formula	space group	system	functional	remark	result	lab value
monoclinic LiSbSiO<sub>5</sub>	C2/c, #15	-	DFT (r2SCAN)	-	effective mass of electrons 0.47 m0	-
BaSrAgGe3	Fmmm	-	DFT (r2SCAN)	-	mean net atomic charge of Ba from Bader analysis 1.24 e; mean net atomic charge of Sr from Bader analysis 1.43 e; mean net atomic charge of Ag from Bader analysis -0.52 e; mean net atomic charge of Ge from Bader analysis -0.72 e	-
orthorhombic Cs<sub>2</sub>NaLuAs<sub>2</sub>	Ibam, #72	-	hybrid DFT (HSE06)	-	calculated direct band gap 2.33 eV; calculated E<sub>g</sub> (with SOC) 1.95 eV	-
hexagonal Tl<sub>5</sub>Mn<sub>3</sub>Cl<sub>12</sub>	P-62m, #189	-	r2SCAN+U+rVV10	-	μ<sub>0M</sub> 0.31 T; spin polarization at the Fermi level 64 %	-
P63/mmc Sr(0001) on Fd-3m TiW(111) [bcc (111)]	-	-	r2SCAN+rVV10	-	ideal work of separation (W<sub>sep</sub>) 2.43 J/m2; minimum interfacial distance 3.34 Å; contact potential difference (CPD) -1.86 eV	-
LaFeO3	R-3c	spins parallel	PBEsol+SOC	-	density of states N(E) averaged over approximately E<sub>F</sub> ± 0.4 eV 0.553 states/eV per atom; largest atomic spin magnetic moment 2.587 μ_B; maximum absolute local orbital moment 0.057 μ_B	LaFeO3 (Pnma): ordered moment = 4.6 μB (for Fe)
B2 ScMg	-	-	DFT (r2SCAN)	without LO-TO splitting	maximum zone-center phonon frequency (no LO-TO splitting) 268 cm-1	-
Rb2(OH)Br	P21/m	O vacancy	DD-RSH-CAM	further charges may be stable	transition level (0/+2) above E<sub>v</sub> 3.54 eV; transition level (0/+2) below E<sub>c</sub> 4.10 eV	-
triclinic CaCuW<sub>2</sub>O<sub>8</sub>	P-1, #2	-	DFT (r2SCAN)	-	m<sub>e</sub>* (DOS) 8.0 m0; N<sub>C</sub> (300 K) 5.7e+20 cm⁻³; CB1–CB2 separation within the CBM spin channel 1.96 eV; m<sub>h</sub> 2.2 m0; m<sub>h</sub>* (DOS) 3.9 m0; N<sub>V</sub> (300 K) 2e+20 cm⁻³	-
cubic Fe<sub>13</sub>Ga<sub>3</sub>	Pm-3m, #221	double counting: fixed, bands: r2scan, kelvin: 300	r2SCAN+DMFT at 300 K with a fixed double counting	-	magnetic-ion share of the DMFT DOS at the gap edge where that share is smaller (0 if gapless or if a wide band sets the gap) 0.00 %	-
cubic In<sub>16</sub>BiAs<sub>15</sub>	I-43m, #217	-	r2SCAN+rVV10, quasi-harmonic to first order	-	α<sub>V</sub>/3 at 300 K (r2SCAN) 5.1 ppm/K; r²SCAN mean coefficient of linear thermal expansion (CLTE) between 300 and 1000 K 5.4 ppm/K; mode-averaged Grüneisen parameter at 300 K calculated with the r²SCAN functional 0.64; constant-volume thermal pressure coefficient at 300 K from the r2SCAN functional 0.88 MPa/K	-
tetragonal La<sub>2</sub>Mn<sub>2</sub>O<sub>3</sub>Se<sub>2</sub>	I4/mmm, #139	-	DFT (r2SCAN)	-	linear pressure coefficient of E<sub>g</sub> -48.7 meV/GPa; calculated volume deformation potential of the band gap a<sub>V</sub> 3.76 eV; calculated logarithmic volume derivative of the minimum direct bandgap 2.90 eV; d ln M/d ln V 0.15; modulus of hydrostatic compression 77.2 GPa	-